Computed values

With r²SCAN+rVV10, we obtain for amorphous 60.5HfO2-31.4SiO2-8.1Sc2O3 (mol%) (remark: a learned potential made the glass) a density of 6.50 g/cm3.

Calculations on Rb3PuNb2O8 [P-3m1, no. 164] with r²SCAN+U yield a density of 4.99 g/cm3.